Calculated properties

* TeSe$_2$ (space group C2/m, no. 12): DFT-LDA unit cell volume 187.2 Å³, number of formula units Z 2, volume per atom 31.20 Å³
* YCCl (space group C2/m, no. 12): rev-vdW-DF2 unit cell volume (Z = 4) 235.0 Å³, volume per atom 19.58 Å³
* NbVO$_5$ (space group P$\bar{1}$, no. 2): DFT (PBEsol) unit cell volume 154.4 Å³, number of atoms in the cell 14, volume per atom 11.03 Å³
* HfTi$_3$O$_8$ (space group Cmmm, no. 65): PET-OMAD-S (machine-learned potential) unit cell volume 259.7 Å³, number of formula units Z 2
* BaFeCoP$_2$ (space group I$\bar{4}$m2, no. 119): hybrid DFT (HSE06) unit cell volume (10 atoms) 172.6 Å³
* K$_2$CdGeTe$_4$ (space group I$\bar{4}$2m, no. 121): DFT (r2SCAN) unit cell volume 544.5 Å³, number of formula units Z 2
* K$_2$AlH$_5$ (space group P4/mmm, no. 123): DFT-LDA unit cell volume 109.2 Å³, number of formula units Z 1
* InGaSe$_2$ (space group P4/mmm, no. 123): hybrid DFT (HSE06) unit cell volume 92.28 Å³, number of formula units Z 1
* CaMgW2O8 (space group I-4): DFT (PBEsol) unit cell volume 284.0 Å³, number of formula units Z 2, volume per atom 11.83 Å³
* Sr2Tl5In (space group Amm2): DFT (PBEsol) unit cell volume (16 atoms) 461.0 Å³
* Zr3BC3 (space group P4/mmm): DFT (r2SCAN) unit cell volume 86.76 Å³, number of formula units Z 1
* MgInBi (space group F$\bar{4}$3m, no. 216): HSEsol unit cell volume (12 atoms) 340.7 Å³
* CaAg4Au (space group F-43m): DFT (r2SCAN) unit cell volume (24 atoms) 472.8 Å³
* Cu$_2$In (space group Fd$\bar{3}$m, no. 227): MS-PBEl unit cell volume 350.9 Å³, number of atoms in the cell 24
* HfWC (space group P3m1): DFT (PBEsol) unit cell volume 41.34 Å³, number of formula units Z 1, volume per atom 13.78 Å³
* Co2FeS4 (space group Fd-3m): DFT (PBE) unit cell volume (56 atoms) 831.0 Å³
* ZrTaS$_4$ (space group P2/m, no. 10): optB86b-vdW unit cell volume 123.6 Å³, number of formula units Z 1
* KAg$_2$NbS$_4$ (space group I$\bar{4}$2m, no. 121): r²SCAN+rVV10 unit cell volume 386.4 Å³, number of formula units Z 2
* Zr$_2$InSb$_3$ (space group P$\bar{4}$m2, no. 115): DFT (r2SCAN) unit cell volume 144.1 Å³, number of formula units Z 1
* HfSnO$_4$ (space group Pmma, no. 51): DFT (r2SCAN) unit cell volume 243.8 Å³, number of atoms in the cell 12
* SrCa(O$_2$)$_2$ (space group P4/mmm, no. 123): DFT (r2SCAN) unit cell volume 77.94 Å³, number of formula units Z 1
* GaWSe3 (space group P3): r²SCAN+rVV10 unit cell volume (Z = 12) 1379 Å³
* SiO$_2$ (silica) (space group C2/c, no. 15): DFT (PBEsol) unit cell volume (144 atoms) 1748 Å³
* Cs$_2$CdF$_4$ (space group I4/mmm, no. 139): DFT (r2SCAN) unit cell volume (Z = 2) 295.7 Å³
* AlN (space group Fm-3m): rSCAN unit cell volume 65.80 Å³, number of formula units Z 4
* LiEuAs (space group Pnma, no. 62): DFT (PBE) unit cell volume (12 atoms) 262.2 Å³
* Mo$_3$In (space group P4/mmm, no. 123): DFT (PBEsol) unit cell volume 66.59 Å³, number of atoms in the cell 4
* Rb2NaRhBr6 (space group P-3m1): hybrid DFT (HSE06) unit cell volume (10 atoms) 347.8 Å³
* CsRbCdSnTe$_4$ (space group P$\bar{4}$2c, no. 112): r²SCAN+rVV10 unit cell volume (16 atoms) 597.1 Å³
* Ni$_4$Rh$_2$Zn (space group C2/m, no. 12): DFT (r2SCAN) unit cell volume 167.2 Å³, number of formula units Z 2, volume per atom 11.94 Å³
* zinc-blende InP (space group F-43m): DFT (PBE) unit cell volume (8 atoms) 211.1 Å³
* Cr$_3$Ir$_2$N (space group P4$_1$32, no. 213): DFT (r2SCAN) unit cell volume (Z = 4) 298.6 Å³